- PdFeOTe (space group P4/nmm), -1% uniaxial strain parallel to [110]: DFT (PBEsol) computed electronic band gap 0.00 eV
- Hf2TiSe3Te3 (space group P3m1), under 1 GPa: r²SCAN+D3(BJ) computed electronic band gap 0.00 eV